Computed values

* Na2UF6 (C2/m): r2SCAN+U unit cell volume (18 atoms) 437.0 Å³, volume per atom 24.28 Å³
* Cr₂HF₇ (I4₁md): r2SCAN+U unit cell volume 526.0 Å³, number of formula units Z 4, volume per atom 13.15 Å³
* pyrochlore yttrium hafnate (Fd-3m): MACE-MPA-0+D3(BJ) (machine-learned potential) unit cell volume (Z = 8) 1147 Å³, volume per atom 13.03 Å³
* Zr2CN (P4/mmm): PET-OMat-S (machine-learned potential) unit cell volume 50.33 Å³, number of atoms in the cell 4
* Y₄Mn₃Ga₄Al (R3m): DFT-r2SCAN unit cell volume (hexagonal axes, 36 atoms) 712.1 Å³, volume per atom 19.78 Å³
* geversite (platinum diantimonide): DFT-r2SCAN unit cell volume (12 atoms) 274.7 Å³
* Gd3Nb4O3 (Cm): DFT-r2SCAN unit cell volume 2886 Å³, number of formula units Z 16
* Cu₃Sn (Pm-3m): DFT-PBEsol unit cell volume 55.40 Å³, number of formula units Z 1
* Tl₂VCS (P-6m2): DFT (LDA) unit cell volume 93.65 Å³, number of atoms in the cell 5, volume per atom 18.73 Å³
* AlB₂As₃ (I-4m2): DFT-r2SCAN unit cell volume 198.5 Å³, number of formula units Z 2
* Si₃C₂Ge (P3m1): DFT-r2SCAN unit cell volume 156.8 Å³, number of formula units Z 2, volume per atom 13.06 Å³
* AgBiSeTe (R3m): revPBE+D3(BJ) unit cell volume (hexagonal axes, 12 atoms) 372.2 Å³
* CsRbAgIBr₂ (Pnma): HSEsol unit cell volume (24 atoms) 919.0 Å³, volume per atom 38.29 Å³
* RbHgF3 (Cmce): DFT-r2SCAN unit cell volume (40 atoms) 806.4 Å³, volume per atom 20.16 Å³
* BeCd₃Se₂Te₂ (Pmm2): DFT-r2SCAN unit cell volume (Z = 1) 228.9 Å³
* Cu₃Ta₄O₁₂ (Im-3): r2SCAN+U unit cell volume 434.0 Å³, number of formula units Z 2
* ordered PtSi₀.₂₅Ge₀.₇₅ (Pmm2): DFT-r2SCAN unit cell volume (8 atoms) 159.7 Å³
* SmMnB₄ (Pbam): DFT-r2SCAN unit cell volume (Z = 4) 243.8 Å³
* Li2TeO4 (P4122): DFT-r2SCAN unit cell volume 302.7 Å³, number of formula units Z 4, volume per atom 10.81 Å³
* GaNbC₂ (P6₃mc): PET-OMat-S (machine-learned potential) unit cell volume 109.2 Å³, number of formula units Z 2
* SnGeSeTe (P4/mmm): DFT-PBE unit cell volume 110.9 Å³, number of formula units Z 1
* Y₃Cu₂Al₇ (R-3m): DFT-r2SCAN unit cell volume (hexagonal axes, 36 atoms) 658.1 Å³
* Ca₄PrO(BO₃)₃ (praseodymium calcium oxyborate) (Cm): DFT-PBEsol unit cell volume 455.8 Å³, number of atoms in the cell 36, volume per atom 12.66 Å³
* CsGaTe₂ (C2/c): MACE-MPA-0 (machine-learned potential) unit cell volume (Z = 4) 708.7 Å³